{"formula": "SrPdAl3", "sg": "Pnma", "xc": "r2SCAN", "unscreened Drude plasma frequency ħω_p [eV]": 3.64, "minimum unscreened ħω_p over polarizations [eV]": 2.77, "position of the lowest plasmon resonance [eV]": 13.29, "−Re(ε)/Im(ε) at a wavelength of 633 nm": 0.09, "solar-weighted absorptance of an optically thick sample [%]": 40, "luminous transmittance T_lum for a 10 nm thin film [%]": 26}
{"formula": "VO", "sg": "P-62m", "xc": "MS2", "DOS within ~0.2 eV of E_F [states/eV per atom]": 0.644, "degree of spin polarisation around E_F [%]": 77.50, "maximum site-projected spin moment [μ_B]": 1.198}
{"formula": "RbFeCrF6", "sg": "C2", "xc": "r²SCAN+U", "V_zz(Cr) [×10²¹ V/m²]": 0.69, "chromium electric field gradient (EFG) asymmetry parameter": 0.33, "abs(C_Q) for Cr [MHz]": 2.52, "highest Cr NQR frequency [MHz]": 1.28}
{"formula": "Ba2ZnF6", "sg": "P-3m1", "case": "+0.75% [0001] uniaxial strain", "xc": "PBEsol", "softest optical mode frequency at q = 0 (negative if unstable) [1/cm]": -63.41, "orientationally averaged electronic relative permittivity ε_r,∞": 2.770, "static refractive index n(0) averaged over directions": 1.664, "birefringence Δn (n_e − n_o)": -0.002}
{"formula": "bismuth metasilicate", "sg": "Cmc21", "case": "substitutional nitrogen impurity at the oxygen site, 4a site at (0, 0.48, 0.7)", "xc": "r²SCAN with HSE06 band edges", "E_ZPL (electron capture, initial charge 0) [eV]": 2.57, "reorganization energy for electron capture by the q = 0 defect [eV]": 0.80, "average vibrational quantum for electron capture by a centre of charge 0 [meV]": 77, "lower bound on the HR factor for electron capture at charge 0": 10.5, "classical electron capture barrier for charge state 0 [eV]": 0.97, "vertical emission energy for radiative electron capture by the 0 state [eV]": 1.76}
{"formula": "LuZr2NbO8", "sg": "I-4", "xc": "PBEsol", "calculated minimum direct band gap [eV]": 3.535}
{"formula": "indium(II) sulfide", "sg": "P-6m2", "case": "electrons in the conduction band", "xc": "r²SCAN with spin–orbit coupling", "maximum power factor divided by relaxation time at 600 K with a Seebeck coefficient magnitude of at least 100 μV/K [×10¹⁰ W/(m K² s)]": 4.6}
{"formula": "rhombohedral bismuth(III) iodide", "case": "substitutional tin impurity at the bismuth site", "xc": "HSE06", "(+/0) thermodynamic transition level above the valence band edge [eV]": 1.13, "(+/0) thermodynamic transition level below the conduction band edge [eV]": 1.96, "(0/-) thermodynamic transition level above the valence band edge [eV]": 1.22, "(0/-) thermodynamic transition level below the conduction band edge [eV]": 1.86}
{"formula": "nickelous sulfate", "sg": "Cmcm", "xc": "GW (G₀W₀@r²SCAN)", "calculated band gap E_g [eV]": 6.0}
{"formula": "CuInTeS", "sg": "Cc", "case": "(110) face", "xc": "r2SCAN", "surface formation energy [J/m²]": 0.4}
{"formula": "Ca2B8O15", "sg": "P-1", "xc": "r2SCAN", "formation energy [eV per atom]": -2.6}
{"formula": "DyNiBi", "sg": "F-43m", "case": "missing bismuth atom, under the most favorable growth conditions for the defect", "xc": "r²SCAN with HSE06 band edges", "ΔE_f(q = +1) with the Fermi energy at the VBM [eV]": 3.56, "ΔE_f(q = 0) with the Fermi energy at the VBM [eV]": 3.60}
{"formula": "Ag4Cu8WP3S16", "sg": "Cm", "xc": "r2SCAN", "remark": "the magnetic order is undecided", "magnetic moment [μB per atom]": 0.0}
{"formula": "Mg4Sn5", "sg": "I4/mmm", "xc": "r2SCAN", "mean Bader atomic volume of magnesium [Å^3]": 8.8, "mean Bader atomic volume of tin [Å^3]": 36.5}
{"formula": "Cu4TiTe4", "sg": "I-42m", "xc": "r²SCAN shifted to the HSE06 gap", "n_∞": 3.33, "electronic part of the relative permittivity (ε_el)": 11.1, "n(589 nm)": 5.07, "Δn (long-wavelength limit)": 0.046, "589 nm birefringence": 0.353, "E_onset (direct absorption, α = 1/μm) [eV]": 1.91}
{"formula": "TlRuTeO6", "sg": "P312", "xc": "r²SCAN shifted to the HSE06 gap", "n_∞": 2.36, "electronic part of the relative permittivity (ε_el)": 5.55, "n(589 nm)": 2.75, "Δn (long-wavelength limit)": 0.163, "589 nm birefringence": 0.213, "E_onset (direct absorption, α = 1/μm) [eV]": 1.60}
{"formula": "NiAg2Cu4", "sg": "R3m", "xc": "HSE06", "DOS within ~0.2 eV of E_F [states/eV per atom]": 0.305}
{"formula": "Li4Al3Ge3O12Cl sodalite", "xc": "r²SCAN shifted to the HSE06 gap", "E_onset (direct absorption, α = 10/μm) [eV]": 6.91, "linear absorption coefficient (direct transitions, 589 nm) [per μm]": 0.00, "photovoltaic efficiency limit of a 0.5 μm film from direct optical transitions [%]": 0.0}
{"formula": "manganese(VI) oxide", "sg": "P2/c", "case": "double counting: fixed, bands: pbesol, kelvin: 600", "xc": "PBEsol+DMFT at 600 K with a fixed double counting, paramagnetic", "energy gap from paramagnetic DMFT [eV]": 0.0, "DFT+DMFT mass enhancement factor": 1.35, "Sommerfeld coefficient γ per formula unit from DMFT [mJ/(mol K²)]": 6.3, "largest long-lived local moment along one axis in paramagnetic DMFT [μ_B]": 0.38, "maximum DMFT instantaneous local moment √⟨m_z²⟩ [μ_B]": 1.88}
{"formula": "Zn2MnTe3", "sg": "P3m1", "xc": "HSE06", "calculated band gap E_g [eV]": 2.3}
{"formula": "Er5V2O12", "sg": "P-1", "xc": "r²SCAN+U", "formation energy [eV per atom]": -3.6}
{"formula": "Hf2IrZn", "sg": "P21/m", "xc": "r2SCAN", "V_zz(Zn) [×10²¹ V/m²]": 7.52, "zinc electric field gradient (EFG) asymmetry parameter": 0.15, "abs(C_Q) for Zn [MHz]": 22.2, "highest Zn NQR frequency [MHz]": 6.63}
{"formula": "Dy3Ni6Al2", "sg": "Im-3m", "case": "neutral missing dysprosium atom, dysprosium chemical potential at its upper limit", "xc": "r2SCAN", "formation energy without structural relaxation [eV]": 3.52}
{"formula": "ThHf2N4", "sg": "Pnma", "xc": "r2SCAN", "ρ [g/cm^3]": 11.59, "ΔE vs. competing phases [meV atom⁻¹]": 31, "cohesion energy [eV per atom]": 7.30}
{"formula": "BaAu2S2", "sg": "I41/amd", "xc": "r²SCAN with spin–orbit coupling", "undoped Seebeck coefficient at 900 K [μV K⁻¹]": -417}
{"formula": "ScCuIn", "sg": "P-6m2", "xc": "r2SCAN", "3d orbital population per Sc atom (occupied states)": 1.8, "E_F-referenced center of mass of the occupied Sc 3d partial DOS [eV]": -1.81, "3d orbital population per Cu atom (occupied states)": 9.7, "E_F-referenced center of mass of the occupied Cu 3d partial DOS [eV]": -3.14, "5s orbital population per In atom (occupied states)": 1.2, "E_F-referenced center of mass of the occupied In 5s partial DOS [eV]": -6.15}
{"formula": "NiRuIrPt", "sg": "P4mm", "xc": "r2SCAN", "remark": "metallic, and in good metals electrons carry most of the heat", "K/G": 1.79, "longitudinal sound velocity [km/s]": 5.44, "transverse elastic wave velocity v_t [km/s]": 3.08, "average acoustic velocity [km/s]": 3.42, "Debye temperature T_D [K]": 429, "minimum phonon thermal conductivity [W/m-K]": 1.1}
{"formula": "ordered Cu2HgSi0.5Ge0.5S4", "sg": "Pm", "case": "-1% [100] uniaxial strain", "xc": "HSE06", "softest optical mode frequency at q = 0 (negative if unstable) [1/cm]": 35.13}
{"formula": "Cr3Nb5Se20", "sg": "Pm", "xc": "r²SCAN+rVV10", "Cr 3d contribution to N(E_F) in states per eV per Cr atom": 0.10, "Nb 4d contribution to N(E_F) in states per eV per Nb atom": 0.58, "Se 4p contribution to N(E_F) in states per eV per Se atom": 0.12}
{"formula": "La2MgNiO6", "sg": "R-3", "case": "missing oxygen atom", "xc": "HSE06", "remark": "further charges may be stable", "(2+/+) thermodynamic transition level above the valence band edge [eV]": 0.55, "(2+/+) thermodynamic transition level below the conduction band edge [eV]": 2.13}
{"formula": "lanthanum cobalt manganese oxide", "sg": "C2/m", "xc": "r²SCAN+U", "absolute difference between majority- and minority-spin VBM energies [eV]": 0.18, "absolute difference between majority- and minority-spin CBM energies [eV]": 0.74}
{"formula": "NiZn4", "sg": "I4/m", "xc": "r2SCAN", "L* value": 84, "CIE a*": -1, "CIE 1976 b* coordinate": 1, "chroma in the CIE L*a*b* colour space": 1}